DFT results

Calculations on V6FeSb3O24 (space group #146) with r2SCAN+U yield an electric field gradient V_zz at Fe of -0.46 ×10²¹ V/m² and a (V_xx − V_yy)/V_zz at the Fe site of 0.00.

With DFT-r2SCAN, we obtain for the (0001) surface of CaSiTeO6 (space group P-31c) a surface energy of 1.15 J m⁻².

Calculations on a 2D sheet of MoSSe (space group #58) (2 monolayers) with rVV10 (remark: doubtful) yield a CBM effective mass of 0.85 m0.

Calculations on W6Y3Sr4Ba2N18 (space group #71) with DFT-r2SCAN yield a shear modulus G of 79 GPa and a Young's modulus of 202 GPa.